Simulation summary

Co8 Nb2 Ni1 Ti1 (space group P3m1) by GGA-PBEsol → density 9.098 g/cm³, mean distance to the closest neighbouring atom 2.391 Å, lattice parameter along the a axis 4.624 Å, c-axis lattice parameter 7.529 Å, mean bond length between the Ti site and its 16 nearest neighbours 2.720 Å
B2 Cr1 Mo1 (space group Amm2) by r²SCAN → density 7.41 g/cm³, energy relative to competing phases 34 meV per atom, cohesive energy (E_coh) 5.82 eV per atom, DOS at the Fermi level 0.68 per eV per atom
Cr1 Fe2 Pt4 (space group P4/mmm) by r²SCAN → density 15.72 g/cm³, energy relative to competing phases 9 meV per atom, cohesive energy (E_coh) 5.44 eV per atom, DOS at the Fermi level 0.68 per eV per atom
H6 Ir1 La1 (space group R-3m) by GGA-PBEsol → density 7.804 g/cm³, mean distance to the closest neighbouring atom 1.773 Å, lattice parameter along the a axis 4.622 Å, c-axis lattice parameter 11.63 Å, mean bond length between the Ir site and its 6 nearest neighbours 1.664 Å
Fe2 Nb1 Ru2 Sn2 Ti1 (space group P-4m2) by r²SCAN → density 9.42 g/cm³, energy relative to competing phases 115 meV per atom, cohesive energy (E_coh) 5.20 eV per atom, DOS at the Fermi level 0.47 per eV per atom
Al-La-O-N glass (cation ratio Al:La = 77:23, N/(N+O) = 0.17) by r²SCAN+rVV10 (remark: a learned potential made the glass) → density 4.033 g/cm³, Young modulus 115.539 GPa, cation coordination number (mean) 4.769, average bond distance 2.038 Å, energy of formation from the elements -2.988 eV per atom
ordered V2Se0.75S0.25 (space group I4mm) by r²SCAN+D3(BJ) → density 6.184 g/cm³, mean distance to the closest neighbouring atom 2.482 Å, lattice parameter along the a axis 4.397 Å, c-axis lattice parameter 18.80 Å, mean S–neighbor distance (5 nearest neighbors) 2.388 Å, mean Se–neighbor distance (5 nearest neighbors) 2.525 Å
MnGeOS (space group P4/nmm) by r²SCAN → density 4.45 g/cm³
amorphous Ga37In32Sn31 oxide by r²SCAN+rVV10 (remark: a learned potential made the glass) → density 6.23 g/cm³
Al1 Cu1 S4 Zn2 (space group I-42m) by r²SCAN → density 3.83 g/cm³, energy relative to competing phases 1 meV per atom, cohesive energy (E_coh) 3.76 eV per atom
Ca1 Cu1 (space group P21/m), ISPIN = 1 by r²SCAN → density 3.50 g/cm³, cohesive energy (E_coh) 3.08 eV per atom, DOS at the Fermi level 0.517 per eV per atom [experimental value: Ca1 Cu1 (α, Pnma): density 3.52 g/cm³ (X-ray diffraction)]
S5 Y4 (space group I4/m) by r²SCAN+rVV10 → density 4.14 g/cm³, energy relative to competing phases 9 meV per atom, cohesive energy (E_coh) 6.03 eV per atom, DOS at the Fermi level 0.31 per eV per atom
ZrAlHfOx glass (Zr:Al:Hf = 36:34:30) by r²SCAN+rVV10 (remark: a learned potential made the glass) → density 6.229 g/cm³, Young modulus 143.533 GPa, cation coordination number (mean) 5.840, average bond distance 2.039 Å, energy of formation from the elements -3.534 eV per atom
O7 Ru1 Y2 (space group P4/mbm) by r²SCAN+rVV10 → density 5.24 g/cm³, energy relative to competing phases 294 meV per atom, cohesive energy (E_coh) 5.66 eV per atom, DOS at the Fermi level 0.26 per eV per atom
As1 Si1 Te3 (space group R-3) by r²SCAN+rVV10 → density 5.43 g/cm³, energy relative to competing phases 2 meV per atom, cohesive energy (E_coh) 3.13 eV per atom
Ba7 Bi4 O1 (space group C2/m) by r²SCAN+rVV10 → density 5.74 g/cm³, energy relative to competing phases 110 meV per atom, cohesive energy (E_coh) 3.77 eV per atom
MnP-type FeAs by r²SCAN+rVV10 → density 7.88 g/cm³, cohesive energy (E_coh) 4.13 eV per atom, DOS at the Fermi level 0.076 per eV per atom [experimental value: density 7.83 g/cm³]
amorphous In93Zn7 oxide by r²SCAN+rVV10 (remark: a learned potential made the glass) → density 6.777 g/cm³, Young modulus 105.529 GPa, cation coordination number (mean) 5.490, average bond distance 2.152 Å, energy of formation from the elements -1.756 eV per atom
Ir4 Si10 Tm5 (space group P4/mbm) by r²SCAN → density 9.54 g/cm³
Hf1 Ir4 Mg3 (space group Im-3m) by r²SCAN → density 13.83 g/cm³, energy relative to competing phases 23 meV per atom, cohesive energy (E_coh) 5.64 eV per atom, DOS at the Fermi level 0.27 per eV per atom
Ac4 F1 O8 Sb1 Si2 (space group P21/m) by r²SCAN → density 7.13 g/cm³, energy relative to competing phases 34 meV per atom, cohesive energy (E_coh) 6.46 eV per atom
ScSbSe2 (space group Pnma), no spin by r²SCAN+rVV10 → density 4.79 g/cm³, cohesive energy (E_coh) 4.33 eV per atom
Al17 Fe7 Ti6 (space group Fm-3m) by r²SCAN → density 4.45 g/cm³, cohesive energy (E_coh) 4.44 eV per atom, DOS at the Fermi level 0.397 per eV per atom
Cu3 Sc4 Zn1 (space group P4/mmm) by r²SCAN → density 5.21 g/cm³, energy relative to competing phases 1 meV per atom, DOS at the Fermi level 0.61 per eV per atom
amorphous Ta57Nb43 oxide by r²SCAN+rVV10 (remark: a learned potential made the glass) → density 5.866 g/cm³, Young modulus 79.328 GPa, cation coordination number (mean) 5.506, average bond distance 1.953 Å, energy of formation from the elements -2.941 eV per atom
Hf2 Nb1 Sn1 (space group Cmcm) by r²SCAN → density 11.53 g/cm³, energy relative to competing phases -9 meV per atom, cohesive energy (E_coh) 5.92 eV per atom, DOS at the Fermi level 0.77 per eV per atom
amorphous Fe78B12Zr10 by r²SCAN (remark: a learned potential made the glass) → density 7.36 g/cm³
SnInGeOx glass (Sn:In:Ge = 49:35:16) by r²SCAN+rVV10 (remark: a learned potential made the glass) → density 6.46 g/cm³
Hg1 O6 Te1 Th1 (space group P212121) by GGA-PBEsol → density 8.27 g/cm³, energy relative to competing phases 39 meV per atom
Bi1 Cu1 O1 Se1 (space group P4/nmm) by r²SCAN+rVV10 → density 8.95 g/cm³, energy relative to competing phases -11 meV per atom, cohesive energy (E_coh) 3.82 eV per atom [experimental value: density 8.9 g/cm³ (298 K, theoretical density from cell)]
C4H3P3 (space group Pc) by HSE06+D3 → density 1.425 g/cm³, mean distance to the closest neighbouring atom 1.315 Å, lattice parameter along the a axis 6.025 Å, cell parameter along the b axis 4.238 Å, c-axis lattice parameter 13.15 Å, conventional unit cell angle β 92.33 °
InAlSnO5 (space group P21/c) by r²SCAN+rVV10 → density 5.72 g/cm³, energy relative to competing phases 112 meV per atom, cohesive energy (E_coh) 5.28 eV per atom